Calculated properties

r2SCAN+rVV10 predicts that magnesium telluride (P42/mmc, no. 131) has a volume of the unit cell of 137.6 Å³, a number of formula units Z of 2 and a volume per atom of 34.40 Å³.
GFN1-xTB (tight binding) predicts that zinc-blende GaAs (F-43m) has a cell volume (8 atoms) of 192.6 Å³.
r2SCAN+rVV10 gives Rb2CdSiTe4 (I-42m, no. 121) a volume of the conventional unit cell (16 atoms) of 553.0 Å³.
r2SCAN+rVV10 gives Nb4Rh4Ga2BiSb (I-4) a volume of the conventional unit cell of 448.8 Å³, a number of atoms in the cell of 24 and a volume per atom of 18.70 Å³.
r2SCAN gives Sr2IrH5 (I4mm, no. 107) a unit cell volume of 222.2 Å³, a number of atoms in the cell of 16 and a volume per atom of 13.89 Å³.
r2SCAN predicts that InGaAl2O6 (C2/c) has a cell volume V of 463.2 Å³ and a number of formula units Z of 4.
HSEsol predicts that Li2CuAs (P63/mmc, no. 194) has a volume of the conventional unit cell (8 atoms) of 116.7 Å³.
PBEsol predicts that BeAg2I4 (I-42m, no. 121) has a unit cell volume of 467.4 Å³ and a number of formula units Z of 2.
r2SCAN gives Hf2ZrNb (P4/mmm, no. 123) a cell volume V (4 atoms) of 85.76 Å³.
PBEsol predicts that CoRu2Ni3GeSi5 (P4mm, no. 99) has a conventional cell volume of 145.0 Å³, a number of formula units Z of 1 and a volume per atom of 12.08 Å³.
r2SCAN predicts that Ga5N2AsSb2 (R3m, no. 160) has a unit cell volume (hexagonal axes, Z = 3) of 605.1 Å³.
optB88-vdW gives gallium selenide (Fm-3m, no. 225) a unit cell volume (Z = 4) of 173.8 Å³.
PET-OMat-S (machine-learned potential) predicts that NbNiGe (I4/mmm) has a cell volume of 174.7 Å³, a number of atoms in the cell of 12 and a volume per atom of 14.56 Å³.
BLYP gives CaCoO2 (P4/mmm) a unit cell volume (Z = 1) of 49.13 Å³.
optB88-vdW gives Cs2TiBrI5 (I4mm, no. 107) a cell volume (Z = 2) of 741.5 Å³ and a volume per atom of 41.19 Å³.
MACE-MPA-0 (machine-learned potential) gives Ag2CuIn (C2/m) a unit cell volume (8 atoms) of 140.0 Å³ and a volume per atom of 17.50 Å³.
PET-MAD-S 1.6 (machine-learned potential) predicts that MgHg4Zn3Te8 (P3m1, no. 156) has a volume of the conventional unit cell of 521.1 Å³ and a number of atoms in the cell of 16.
PBEsol+D3(BJ) gives lithium arsenide (Immm, no. 71) a cell volume (8 atoms) of 105.8 Å³.
MACE-MPA-0 (machine-learned potential) predicts that CdTiVO4 (Cm, no. 8) has a unit cell volume of 162.8 Å³, a number of formula units Z of 2 and a volume per atom of 11.63 Å³.
r2SCAN predicts that Cs3NaOs2O8 (P-3m1) has a cell volume V of 284.5 Å³, a number of formula units Z of 1 and a volume per atom of 20.32 Å³.
r2SCAN predicts that LiRa2IO6 (Fm-3m, no. 225) has a unit cell volume (40 atoms) of 588.4 Å³.
MS2 predicts that La3Ni (Pnma, no. 62) has a unit-cell volume (16 atoms) of 465.1 Å³ and a volume per atom of 29.07 Å³.
PET-MAD-S 1.6 (machine-learned potential) gives Cd3AlGa2Bi3Te3 (Cc, no. 9) a cell volume V (Z = 4) of 1617 Å³ and a volume per atom of 33.68 Å³.
r2SCAN+rVV10 predicts that ZnAl4As4Se (R3m, no. 160) has a unit-cell volume (hexagonal axes) of 680.4 Å³ and a number of atoms in the cell of 30.
PET-OMAD-S+D3(BJ) (machine-learned potential) predicts that BeBr2 (Ibam) has a unit cell volume (Z = 4) of 292.5 Å³ and a volume per atom of 24.37 Å³.
mBEEF gives In4AlAs5 (I-4, no. 82) a volume of the unit cell of 545.7 Å³ and a number of formula units Z of 2.
r2SCAN predicts that AgRhF7 (Pnma) has a unit cell volume of 550.1 Å³ and a number of formula units Z of 4.
r2SCAN predicts that terbium orthoferrite (R3c, no. 161) has a volume of the conventional unit cell (hexagonal axes) of 347.1 Å³ and a number of formula units Z of 6.
optB86b-vdW gives InSbBr6 (C2, no. 5) a conventional cell volume (16 atoms) of 520.5 Å³.
r2SCAN gives Hf2IrGe (Amm2) a volume of the unit cell (8 atoms) of 147.4 Å³.
HSEsol predicts that Ca3MgRh4N4 (I4/mmm, no. 139) has a unit cell volume of 357.4 Å³ and a number of atoms in the cell of 24.
optB88-vdW gives Hf3TiC2N2 (Pmm2, no. 25) a unit cell volume of 93.67 Å³ and a number of atoms in the cell of 8.